[DFT (r2SCAN)] a-Fe-P-Zr-Ga (21 at.% P, 8 at.% Zr and 6 at.% Ga, balance Fe) (remark: a learned potential made the glass): density = 6.994 g/cm³, formation energy = -0.242 eV/atom
[DFT (r2SCAN)] CrO₃Rb₂ in Cmce: density = 3.96 g/cm³, energy above competing phases = 26 meV/atom, cohesive energy = 4.25 eV/atom
[DFT (PBEsol)] CdHgMgPbSe₄ in I4̄: density = 5.914 g/cm³, mean distance to the nearest neighbour = 2.645 Å, lattice constant a = 6.242 Å, lattice constant c = 12.40 Å, mean distance from Cd to its 4 nearest neighbours = 2.633 Å, mean distance from Pb to its 4 nearest neighbours = 2.910 Å
[DFT (r2SCAN)] IrB (iridium monoboride) in P6̄m2: density = 15.68 g/cm³, mean distance to the nearest neighbour = 2.211 Å, lattice constant a = 3.033 Å, lattice constant c = 2.700 Å, mean distance from the Ir site to its 6 nearest neighbours = 2.211 Å [experiment: a = 2.815, c = 2.823 Å (WC type)]
[revTPSS] Fe2Al in P-3m1: density = 6.46 g/cm³, states at Fermi level = 0.50 per eV per atom
[DFT (r2SCAN)] BCSi₂Zr₆ in Amm2, 2 + 2 superlattice: density = 5.885 g/cm³, mean distance to the nearest neighbour = 2.429 Å, lattice constant a = 17.89 Å, lattice constant b = 3.548 Å, lattice constant c = 11.14 Å, mean distance from C to its 6 nearest neighbours = 2.326 Å
[DFT (r2SCAN)] Nb₄S₄Ta in I4/m: density = 7.27 g/cm³, energy above competing phases = 35 meV/atom, cohesive energy = 6.05 eV/atom, states at Fermi level = 0.47 per eV per atom
[r2SCAN+rVV10] Ta₂Te₅ in Pmm2: density = 8.61 g/cm³, energy above competing phases = 30 meV/atom, cohesive energy = 4.52 eV/atom, states at Fermi level = 0.43 per eV per atom
[DFT (r2SCAN)] Al₂Cu₄Ti₃ in P3̄m1: density = 5.99 g/cm³, energy above competing phases = 27 meV/atom, cohesive energy = 4.38 eV/atom, states at Fermi level = 0.32 per eV per atom
[DFT (r2SCAN)] Ti4NiBi2 in I4/mcm: density = 8.16 g/cm³
[r2SCAN+rVV10] Be₅Se₂Te₃ in C2: density = 4.83 g/cm³, energy above competing phases = 27 meV/atom, cohesive energy = 3.86 eV/atom
[r2SCAN+rVV10] CuF₅Mg₃Sb in P2₁: density = 4.49 g/cm³, energy above competing phases = 68 meV/atom, cohesive energy = 4.57 eV/atom, states at Fermi level = 0.07 per eV per atom
[r2SCAN+rVV10] AlSb₃Zn₃ in P2/m: density = 5.45 g/cm³, energy above competing phases = 86 meV/atom, cohesive energy = 2.47 eV/atom, states at Fermi level = 0.10 per eV per atom
[r2SCAN+rVV10] SiTe (silicon monotelluride) in Cmc2₁: density = 4.51 g/cm³, energy above competing phases = 58 meV/atom, cohesive energy = 3.68 eV/atom
[r2SCAN+rVV10] non-crystalline Si₃₄.₄B₃.₄O₃₈.₅N₂₃.₆ (remark: a learned potential made the glass): density = 2.436 g/cm³, Young's modulus = 110.699 GPa, mean coordination of the cations = 3.875, mean bond length = 1.659 Å, formation energy = -2.074 eV/atom
[DFT (r2SCAN)] HfN₄Zr₃ in Pm3̄m: density = 8.85 g/cm³, energy above competing phases = 40 meV/atom, cohesive energy = 7.25 eV/atom, states at Fermi level = 0.32 per eV per atom
[hybrid DFT (HSE06)] AuIRb₂ in R3̄m: density = 4.212 g/cm³, mean distance to the nearest neighbour = 3.633 Å, lattice constant a = 5.162 Å, lattice constant c = 25.36 Å, mean distance from the I site to its 6 nearest neighbours = 3.697 Å
[DFT (r2SCAN)] Cr₃MgSe₈V in R3m: density = 5.048 g/cm³, mean distance to the nearest neighbour = 2.464 Å, lattice constant a = 7.459 Å, lattice constant c = 17.67 Å, mean distance from the Se site to its first shell of neighbours = 2.532 Å
[r2SCAN+rVV10] AlCsIn₂K₂Se₆ in I4cm: density = 4.53 g/cm³, energy above competing phases = 30 meV/atom, cohesive energy = 3.50 eV/atom
[r2SCAN+D4] SSi₂ in Cmcm: density = 2.29 g/cm³, energy above competing phases = 102 meV/atom
[DFT (r2SCAN)] Bi₂FLaSeY₂ in P6₃/mmc: density = 7.26 g/cm³, cohesive energy = 4.84 eV/atom, states at Fermi level = 0.083 per eV per atom
[DFT (r2SCAN)] AlHoNi in P6̄2m: density = 7.87 g/cm³, energy above competing phases = 9 meV/atom, states at Fermi level = 0.75 per eV per atom
[DFT (r2SCAN)] a-Co-Hf-Mo (15 at.% Hf and 6 at.% Mo, balance Co) (remark: a learned potential made the glass): density = 10.396 g/cm³, formation energy = 0.005 eV/atom
[hybrid DFT (HSE06)] N₂TeZr₂ in P3̄m1: density = 6.79 g/cm³, energy above competing phases = 8 meV/atom